Calculated properties

hexagonal LiMgPt4 in #174; GGA-PBEsol; conventional cell volume: 88.08 Å³; number of formula units Z: 1
ZnWO3F2 in Cmcm; r²SCAN; conventional cell volume: 353.4 Å³; number of atoms in the cell: 28; volume per atom: 12.62 Å³
monoclinic B2Be6O9 in #4; r²SCAN; conventional cell volume: 469.9 Å³; number of formula units Z: 4; volume per atom: 6.910 Å³
tetragonal O9P2VZn2 in #108; PBE+U; conventional cell volume (56 atoms): 754.3 Å³; volume per atom: 13.47 Å³
tetragonal BiO2Y2 in #139; DFT-LDA; conventional cell volume (Z = 2): 190.0 Å³
rhombohedral Ga15InO32Zn8 in #166; r²SCANh; conventional cell volume (hexagonal axes): 1740 Å³; number of formula units Z: 3; volume per atom: 10.36 Å³
trigonal As3Ga5InP3 in #156; r²SCAN+SOC; conventional cell volume: 268.3 Å³; number of formula units Z: 1
monoclinic CoNi2Ru in #12; GGA-PBE; conventional cell volume: 92.29 Å³; number of atoms in the cell: 8; volume per atom: 11.54 Å³
rhombohedral C4TaTi2V in #166; r²SCAN+SOC; conventional cell volume (hexagonal axes, Z = 3): 241.8 Å³
Tl-2212 (TBCCO-2212); r²SCAN0; conventional cell volume: 440.4 Å³; number of formula units Z: 2
tetragonal BaNbO6PbZr in #99; DFT-LDA; conventional cell volume (Z = 1): 136.5 Å³
BaFe2HfO6 in P4/mmm; MACE-MPA-0 (machine-learned potential); conventional cell volume: 119.8 Å³; number of atoms in the cell: 10
orthorhombic sodium metabismuthate in #63; r²SCAN; conventional cell volume (Z = 4): 264.2 Å³
NbCrGe in P4/nmm; r²SCAN; conventional cell volume (6 atoms): 93.24 Å³; volume per atom: 15.54 Å³
C4H5N2O3P in P21/c; r²SCAN+rVV10; conventional cell volume (Z = 4): 613.8 Å³
Au4AgGa in Cmmm; GGA-PBEsol; conventional cell volume (Z = 2): 201.1 Å³; volume per atom: 16.76 Å³